* La(SO4)Cl in P21/c, #14: r²SCAN dimensionless Fröhlich hole–phonon coupling constant 8.01, mean LO phonon frequency ω_LO 39 meV